Calculated properties

Calculations on TiMoN (space group R3m) with DFT (r2SCAN) yield a ⟨ρλ⟩ (orientational average) of 11.13 10⁻¹⁶ Ω m², a (ρλ)_ab of 11.35 10⁻¹⁶ Ω m², a ρλ along the c-axis of 10.71 10⁻¹⁶ Ω m² and a Poisson's ratio (Voigt–Reuss–Hill average) of 0.384.

Calculations on Rb2InCrBr6 (space group P-1) with DFT (r2SCAN) yield a maximum magnetic moment on an individual atom of 3.00 μB, a volume magnetization μ_0M of 0.00 T and a ferromagnetic stabilization energy relative to the lowest competing magnetic order of -16 meV per magnetic atom.

With r2SCAN+U, we obtain for Cs2KSbF6 (space group R3m) a mean atomic volume of 21.2 Å³ per atom.

Calculations on NH3F (space group R-3m) with hybrid DFT (HSE06) yield a computed band-gap energy of 8.31 eV.

With r2SCAN+rVV10, we obtain for YZnAsO (space group P4/nmm) a formation energy of -2.06 eV/atom.

With DFT (r2SCAN), we obtain for Ni2Ga3 (space group P-3m1) (-1% biaxial strain in the (0001) plane) a ρλ along the c-axis of 18.80 10⁻¹⁶ Ω m² and a mean in-plane stress σ_∥ (positive = tensile) of -3.215 GPa.

With r2SCAN+rVV10, we obtain for Ag2ScInF12 (space group P-1) a density of 4.57 g/cm^3, an E_hull (compound itself excluded from the hull) of 15 meV per atom and a cohesion energy of 3.84 eV/atom.

Calculations on Li2CuSb (space group F-43m) with PET-OMat-S (machine-learned potential) yield an isotropic average of the lattice thermal conductivity tensor at 300 K of 2.668 W/m-K and an orientation-averaged phonon thermal conductivity at 300 K for isotopically pure material of 2.684 W/m-K.

Calculations on Cs2MnFeAs2 (space group P-4m2) with r2SCAN+rVV10 yield a formation energy of -0.46 eV/atom.

With r2SCAN+rVV10, we obtain for Hg2SnCl6 (space group P1) a density of 4.61 g/cm^3 and a cohesion energy of 2.39 eV/atom.

Calculations on alpha-GeTe (under -1.5% of biaxial strain in the (0001) plane) with DFT (r2SCAN) yield a computed largest gap near E_F of 0.211 eV and a computed HOMO-LUMO gap of 0.211 eV. Experiment gives unstrained GeTe (R3m) an optical gap of 0.8 eV (crystalline, approximate absorption edge, probably Burstein-shifted above the true gap).

Calculations on KLiBr2 (space group P4/mmm) with DFT (PBE) yield a directionally averaged hole effective mass (harmonic mean) of 1.177 mₑ.